DFT results

compound	space group	theory	binding energy E_b of the Frohlich hole polaron [meV]	Fröhlich polaron binding energy E_p (electron) [meV]
alpha-elemental boron	R-3m	r2SCAN	1	2
wurtzite-derived Zn2PN3	-	r2SCAN	109	65